{"compound": "EuPb", "space_group": "P4/mmm", "method": "r²SCAN", "stiffness matrix element C11 [GPa]": 61.7, "stiffness matrix element C12 [GPa]": 24.5, "stiffness matrix element C13 [GPa]": 25.1, "stiffness matrix element C33 [GPa]": 79.7, "stiffness matrix element C44 [GPa]": 28.5, "stiffness matrix element C66 [GPa]": 22.4}
{"compound": "Bi2W2O9", "space_group": "Pbcn", "system": "interstitial Bi", "method": "r²SCAN with HSE06 band edges", "transition level (3+/+) above E_v [eV]": 2.41}
{"compound": "indium tin antimonide InSnSb", "space_group": "No. 107", "method": "r²SCAN", "formation energy from the elements [eV per atom]": 0.16}
{"compound": "baddeleyite (ZrO₂)", "system": "point defect Sc_{Zr}", "method": "r²SCAN with HSE06 band edges", "emission linewidth at 300 K for electron capture by the 0 charge state [eV]": 0.63}
{"compound": "Ni₃(BO₃)₂ kotoite", "method": "PBE+D3", "remark": "D3 may have made this false", "ε_s": 10.1}
{"compound": "barium cerium silver selenide BaCeAgSe₃", "space_group": "No. 63", "method": "r²SCAN+rVV10", "average Bader volume of Ag [Å3]": 20.8, "average Bader volume of Ba [Å3]": 27.4, "average Bader volume of Ce [Å3]": 20.8, "average Bader volume of Se [Å3]": 33.3}
{"compound": "yttrium bismuth phosphide Y₃Bi₂P", "space_group": "No. 164", "method": "r²SCAN+rVV10", "total DOS at the Fermi energy calculated with SOC [per eV per atom]": 0.20}
{"compound": "C12H12BiBr3N2", "space_group": "P-1", "method": "r²SCAN+rVV10", "EFG tensor eigenvalue V_zz for Bi [×10²¹ V/m²]": 21.5, "EFG asymmetry parameter η at the Bi site": 0.25, "absolute value of the nuclear quadrupole coupling constant of bismuth [MHz]": 219, "highest nuclear quadrupole resonance frequency of bismuth [MHz]": 36.4}
{"compound": "non-crystalline TiO₂–La₂O₃–Al₂O₃ (57.1 mol% TiO₂, 24.3 mol% La₂O₃, 18.6 mol% Al₂O₃)", "method": "r²SCAN+rVV10", "remark": "a learned potential made the glass", "amorphous limit of thermal conductivity (Cahill–Pohl) at 300 K [W/m-K]": 0.99, "high-T Cahill-Watson-Pohl minimum thermal conductivity [W/m-K]": 1.1, "speed of sound (longitudinal) [km s⁻¹]": 5.49, "S-wave velocity [km s⁻¹]": 2.86}
{"compound": "Ca-Mg compound Ca₂Mg", "space_group": "No. 139", "method": "r²SCAN", "unscreened free-electron (Drude) plasma energy [eV]": 4.95, "plasmonic figure of merit −ε′/ε″ at 633 nm": 2.1, "solar energy absorption of an opaque layer [%]": 26, "visible light transmittance of a 10 nm film [%]": 59, "spectral extent of optical hyperbolicity [eV]": 0.00}
{"compound": "YNiAl", "space_group": "P-62m", "method": "revTPSS", "formation energy from the elements [eV per atom]": -0.56}
{"compound": "Ca₄SbTe₂I", "space_group": "No. 139", "method": "r²SCAN+rVV10", "E_hull [meV/atom]": 14, "energy of cohesion [eV per atom]": 3.96, "mass density [g/cm^3]": 4.24, "spin-orbit-corrected formation energy per atom [eV per atom]": -1.686}
{"compound": "lithium scandium ruthenium oxide Li₂ScRuO₆", "space_group": "No. 225", "method": "MS0", "mean atomic volume [Å³ per atom]": 11.9}
{"compound": "ZnGa2GeN4", "space_group": "I-42m", "method": "r²SCAN+rVV10", "mass density [g/cm^3]": 6.12, "formation energy with respect to competing phases [meV/atom]": 5, "energy of cohesion [eV per atom]": 4.40}
{"compound": "Cu3MoO3", "space_group": "P-1", "method": "r²SCAN", "total magnetic moment per atom [μ_B/atom]": 0.00}
{"compound": "ordered Cd₀.₅Zn₀.₅S", "space_group": "No. 26", "system": "(110) facet, 6.8 Å thick film", "method": "HISS", "conduction band minimum below the vacuum level [eV]": 3.53}